Calculated properties

According to PBE, NaUN2 (I41/amd) has a max. atomic moment of 0.75 μB, a spontaneous magnetization of 0.00 T and a min(E_non-FM) − E_FM of -22.9 meV per magnetic atom.
According to HSE06, KOH·2H2O (P4mm) has a computed minimum direct band gap of 6.78 eV.